Simulation summary

PET-OMAD-S (machine-learned potential) predicts that AlInGaAsP2 (C2221) has a conventional cell volume (Z = 4) of 544.2 Å³.

rVV10 predicts that trigonal nickel niobium sulfide (Ni3Nb2S8) (P-3m1) (remark: not the ground state) has a unit cell volume of 261.3 Å³, a number of atoms in the cell of 13 and a volume per atom of 20.10 Å³.